DFT results

In0.375Al0.4375Ga0.1875N/In0.1875Al0.8125N on In0.1875Ga0.8125N(0001) | HSE06 with spin–orbit coupling | electron barrier from the first layer into the second: 0.860 eV | calculated first layer's gap: 2.471 eV | calculated second layer's gap: 3.656 eV
KxAg1−xNbO3 (x = 0.5)/SrxPb1−xTiO3 (x = 0.5) heterostructure on SrTiO3(001) | a dielectric-dependent hybrid with spin–orbit coupling (remark: this method failed a lab check: barrier for electrons) | electron barrier from the first layer into the second: 0.525 eV
β-AlGaO3/β-Ga2O3 heterostructure on β-AlGaO3(010) | a dielectric-dependent hybrid with spin–orbit coupling | electron barrier from the first layer into the second: -1.153 eV | calculated first layer's gap: 6.405 eV | calculated second layer's gap: 5.234 eV
InP/In0.1875Al0.0625Ga0.75As heterostructure on InP(001) | HSE06 with spin–orbit coupling | electron barrier from the first layer into the second: -0.160 eV | hole barrier from the first layer into the second: -0.512 eV | calculated first layer's gap: 1.384 eV | calculated second layer's gap: 0.712 eV
InxGa1−xSb (x = 0.1875)/AlAs1−xSbx (x = 0.625) heterostructure on GaSb(001) | HSE06 with spin–orbit coupling | electron barrier from the first layer into the second: 0.278 eV | hole barrier from the first layer into the second: 0.623 eV | calculated first layer's gap: 0.425 eV | calculated second layer's gap: 1.326 eV
GaP1−xSbx (x = 0.8125)/InAs heterostructure on GaP0.1875Sb0.8125(110) | HSE06 with spin–orbit coupling | electron barrier from the first layer into the second: -0.768 eV | hole barrier from the first layer into the second: 0.415 eV | calculated first layer's gap: 0.712 eV | calculated second layer's gap: 0.360 eV
AlxGa1−xAs (x = 0.625)/InxAl1−xP (x = 0.9375) heterostructure on GaAs(001) | HSE06 with spin–orbit coupling | electron barrier from the first layer into the second: -0.406 eV | hole barrier from the first layer into the second: 0.027 eV | calculated first layer's gap: 1.955 eV | calculated second layer's gap: 1.576 eV
Al0.9375Ga0.0625As0.0625P0.9375/Al0.75Ga0.25As0.125P0.875 heterostructure on AlAs0.0625P0.9375(001) | HSE06 with spin–orbit coupling | electron barrier from the first layer into the second: 0.126 eV | hole barrier from the first layer into the second: -0.170 eV | calculated first layer's gap: 2.206 eV | calculated second layer's gap: 2.162 eV
In0.1875Ga0.8125As0.5P0.5/Al0.8125Ga0.1875As0.5625P0.4375 heterostructure on GaAs(110) | HSE06 with spin–orbit coupling | electron barrier from the first layer into the second: 0.019 eV | hole barrier from the first layer into the second: 0.388 eV | calculated first layer's gap: 1.572 eV | calculated second layer's gap: 1.979 eV
β-Al1.25In0.25Ga0.5O3/β-(AlxGa1−x)2O3 (x = 0.375) heterostructure on β-Al0.75Ga1.25O3(001) | a dielectric-dependent hybrid with spin–orbit coupling | electron barrier from the first layer into the second: 0.0253 eV | calculated first layer's gap: 6.04 eV | calculated second layer's gap: 5.94 eV
Al0.3125Ga0.6875As0.4375P0.5625/GaAs heterostructure on GaAs(110) | HSE06 with spin–orbit coupling | electron barrier from the first layer into the second: -0.268 eV | hole barrier from the first layer into the second: -0.365 eV | calculated first layer's gap: 1.938 eV | calculated second layer's gap: 1.304 eV
Hg0.5Mg0.5S0.6875Te0.3125/CdxMg1−xSe (x = 0.6875) heterostructure on GaSb(001) | HSE06 with spin–orbit coupling | electron barrier from the first layer into the second: 0.274 eV | hole barrier from the first layer into the second: 0.449 eV | calculated first layer's gap: 1.198 eV | calculated second layer's gap: 1.921 eV
Ge/GaAs1−xSbx (x = 0.25) heterostructure on GaAs(110) | HSE06 with spin–orbit coupling (remark: this method failed a lab check: barrier for electrons) | electron barrier from the first layer into the second: 0.053 eV
PbHfxTi1−xO3 (x = 0.75)/KNbO3 heterostructure on PbHf0.75Ti0.25O3(001) | a dielectric-dependent hybrid with spin–orbit coupling (remark: this method failed a lab check: barrier for electrons) | electron barrier from the first layer into the second: -1.31 eV